{"formula": "TaMoB3", "sg": "Cmcm", "xc": "r2SCAN", "E_hull [meV per atom]": 16, "cohesive energy Ec [eV per atom]": 7.07, "DOS at the Fermi level [per eV per atom]": 0.28, "unenhanced Sommerfeld coefficient γ [mJ/(mol K²)]": 3.30, "volumetric mass density [g/cm^3]": 10.69, "DFT+SOC formation energy [eV per atom]": -0.638}
{"formula": "SnMg2GeP4", "sg": "I-4", "xc": "PBEsol", "average electronic part of the relative permittivity": 9.556, "directionally averaged linear coefficient of thermal expansion (CTE) at 300 K [ppm/°C]": 3.283, "mean Gruneisen parameter ⟨γ⟩ (300 K)": 0.407, "isobaric heat capacity Cp at T = 300 K [J/(mol K)]": 176.24, "S(298.15 K) [J/(mol K)]": 221.04, "polarization-averaged long-wavelength refractive index": 3.091}
{"formula": "gillespite II (FeBaSi4O10)", "xc": "r2SCAN+U", "Cv (T = 50 K) [J/(mol K)]": 53, "Cv (T = 100 K) [J/(mol K)]": 114, "Cv (T = 200 K) [J/(mol K)]": 205, "Cv (T = 298 K) [J/(mol K)]": 262, "Cv (T = 600 K) [J/(mol K)]": 344, "Cv (T = 1000 K) [J/(mol K)]": 376}
{"formula": "TiSc4O8", "sg": "Amm2", "xc": "r2SCAN, harmonic, at constant volume", "CV(298 K) from r2SCAN harmonic phonons [J/(mol K)]": 242}
{"formula": "Sc2Ti4In3C3", "sg": "C2/c", "xc": "r2SCAN", "E_hull [meV per atom]": 56, "cohesive energy Ec [eV per atom]": 5.48, "DOS at the Fermi level [per eV per atom]": 0.44, "unenhanced Sommerfeld coefficient γ [mJ/(mol K²)]": 12.6, "volumetric mass density [g/cm^3]": 5.72}
{"formula": "NaErS2O8", "sg": "P21/m", "xc": "r2SCAN", "S_vib at 50 K [J/(mol K)]": 20, "S_vib at 100 K [J/(mol K)]": 68, "S_vib at 200 K [J/(mol K)]": 157, "S_vib at 298 K [J/(mol K)]": 228, "S_vib at 600 K [J/(mol K)]": 388, "S_vib at 1000 K [J/(mol K)]": 527}
{"formula": "Ga3ZnMg12", "sg": "P4/mmm", "xc": "r2SCAN", "E_hull [meV per atom]": 46, "cohesive energy Ec [eV per atom]": 1.97, "DOS at the Fermi level [per eV per atom]": 0.34, "unenhanced Sommerfeld coefficient γ [mJ/(mol K²)]": 13.0, "volumetric mass density [g/cm^3]": 2.94}
{"formula": "Pt3Ga7", "sg": "Im-3m", "xc": "r2SCAN", "Cv (T = 50 K) [J/(mol K)]": 96, "Cv (T = 100 K) [J/(mol K)]": 182, "Cv (T = 200 K) [J/(mol K)]": 229, "Cv (T = 298 K) [J/(mol K)]": 240, "Cv (T = 600 K) [J/(mol K)]": 247, "Cv (T = 1000 K) [J/(mol K)]": 249}
{"formula": "IrRu", "sg": "Pmmn", "xc": "PBEsol+DMFT", "Sommerfeld parameter γ [mJ/(mol K²)]": 4.426}
{"formula": "Sn5Ga2Ca4", "sg": "P2/m", "xc": "r2SCAN", "E_hull [meV per atom]": 125, "cohesive energy Ec [eV per atom]": 3.24, "DOS at the Fermi level [per eV per atom]": 0.39, "unenhanced Sommerfeld coefficient γ [mJ/(mol K²)]": 10.2, "volumetric mass density [g/cm^3]": 5.25, "DFT+SOC formation energy [eV per atom]": -0.486}
{"formula": "Co5Y2P2", "sg": "P4/mmm", "xc": "PBEsol+DMFT", "Sommerfeld parameter γ [mJ/(mol K²)]": 24.750}
{"formula": "BaIr2Ga5", "sg": "Immm", "xc": "r2SCAN", "E_hull [meV per atom]": 0.0, "cohesive energy Ec [eV per atom]": 4.37, "DOS at the Fermi level [per eV per atom]": 0.37, "unenhanced Sommerfeld coefficient γ [mJ/(mol K²)]": 7.04, "volumetric mass density [g/cm^3]": 8.78, "DFT+SOC formation energy [eV per atom]": -0.554}